Formula, Space group, System, Theory, Result
BiCdFeO4, No. 63, -, r2SCAN+U, absolute local spin moment on Fe including SOC 3.71 Bohr magnetons; absolute local spin moment on O including SOC 0.14 Bohr magnetons
La4AuSe2S, No. 10, -, r2SCAN+rVV10, average volume of lanthanum atoms by Bader partitioning 23.2 Å3; average volume of gold atoms by Bader partitioning 36.2 Å3; average volume of selenium atoms by Bader partitioning 32.7 Å3; average volume of sulfur atoms by Bader partitioning 29.2 Å3
Mo2C, P-31m, "Re substituting for Mo, 1 in 18", HSE06, substitutional energy 0.48 eV
Ti3Ag3Pt2, No. 166, -, PBEsol, density of states within about 0.2 eV of the Fermi energy 1.092 states/eV per atom
Hf2N2S, No. 71, -, r²SCAN, hull distance 44 meV atom⁻¹; cohesive energy E_c 7.00 eV/atom; mass density 8.36 g/cm³; formation energy E_f calculated with spin–orbit coupling (SOC) -1.948 eV/atom
TcRu, No. 187, -, r²SCAN, V/N 13.8 Å³ per atom
MnHfN2, No. 141, -, r2SCAN + spin-orbit coupling, magnetic anisotropy constant K 0.61 MJ/m³; E_MAE 0.17 meV per magnetic atom; anisotropy field B_a 1.3 T; magnetic hardness parameter 0.76; upper limit of the energy product 262 kJ/m³; spin contribution to the magnetization 1.15 T
Cs3Na2PuCl9, No. 164, -, HSE06, calculated energy band gap 1.50 eV
YNiSi, No. 187, -, PBEsol, formation energy per atom -0.83 eV/atom
CaNiSi2O6, No. 15, at T = 600 K, r2SCAN+U, κ_L along a 3.6 W/(m K); lattice thermal conductivity along the b axis 3.2 W/(m K); κ_ph ∥ c 5.7 W/(m K)
cubic InAs (111)A/rhombohedral NiTiO3 (0001), -, -, r2SCAN+rVV10, work of separation per unit area 1.08 J m⁻²; smallest cross-interface atomic separation 2.27 Å; potential step due to the interface dipole -0.07 eV
β-AlInxGa1−xO3 (x = 0.5)/β-Ga2O3 heterojunction (substrate: β-AlIn0.5Ga0.5O3(001)), -, -, a dielectric-dependent hybrid + spin-orbit coupling, CBO (β-Ga2O3 − β-AlIn0.5Ga0.5O3) -0.215 eV; calculated bandgap of β-AlIn0.5Ga0.5O3 5.130 eV; calculated bandgap of β-Ga2O3 4.893 eV
In0.25Ga0.75P/Al0.0625Ga0.9375As on In0.25Ga0.75P(110), -, -, HSE06 + spin-orbit coupling, CBO (Al0.0625Ga0.9375As − In0.25Ga0.75P) -0.135 eV; VBO (In0.25Ga0.75P − Al0.0625Ga0.9375As) -0.563 eV; calculated bandgap of In0.25Ga0.75P 2.178 eV; calculated bandgap of Al0.0625Ga0.9375As 1.480 eV
FeP4O12, No. 2, -, r2SCAN+U, formation energy per atom -2.13 eV/atom
CaMoSbO6, C2/c, -, r2SCAN+U, mean vibrational wavenumber of the Ca sublattice 188 cm-1; mean vibrational wavenumber of the Mo sublattice 248 cm-1; mean vibrational wavenumber of the Sb sublattice 224 cm-1; mean vibrational wavenumber of the O sublattice 447 cm-1
ScPtZn, No. 63, "neutral interstitial Pt, cell size N_atoms = 36", r²SCAN, maximum host-atom displacement 1.174 Å
CoPtF6, No. 148, -, r2SCAN+U, "rate of change of the band gap with pressure 17.5 meV/GPa; calculated slope of E_g versus the natural logarithm of volume -0.69 eV; calculated dE_g^dir/d ln V -0.25 eV; volume dependence of the magnetic moment, ∂ln m/∂ln V -0.01; modulus of hydrostatic compression 39.7 GPa"
TiSi2 (001) [Fddd]/trigonal HfS2 (0001), -, -, r2SCAN+rVV10, smallest cross-interface atomic separation 2.55 Å; potential step due to the interface dipole -1.56 eV
HfZrB2, Amm2, -, LDA, density of states within about 0.2 eV of the Fermi energy 0.681 states/eV per atom; mean Fermi velocity ⟨v_F⟩ 3.746 10⁵ m/s
C6H8NNaO5, No. 46, -, r2SCAN+rVV10 and r2SCAN, average high-frequency dielectric constant ε_∞ 2.61
NiB, No. 63, -, r²SCAN, elastic constant C11 352 GPa; elastic constant C12 212 GPa; elastic constant C13 217 GPa; elastic constant C22 522 GPa; elastic constant C23 176 GPa; elastic constant C33 438 GPa
CaFeO2, No. 113, -, r2SCAN+U, mean vibrational wavenumber of the Ca sublattice 219 cm-1; mean vibrational wavenumber of the Fe sublattice 215 cm-1; mean vibrational wavenumber of the O sublattice 376 cm-1
ScCoNi2C, No. 123, -, r²SCAN, V/N 11.3 Å³ per atom
Ba2CaWN4, No. 70, -, r²SCAN, 5p-projected electron count per Ba site in the occupied bands 5.9; VBM-referenced center of mass of the occupied Ba 5p partial DOS -12.28 eV; 5d-projected electron count per W site in the occupied bands 3.8; VBM-referenced center of mass of the occupied W 5d partial DOS -3.26 eV; 2p-projected electron count per N site in the occupied bands 4.4; VBM-referenced center of mass of the occupied N 2p partial DOS -1.87 eV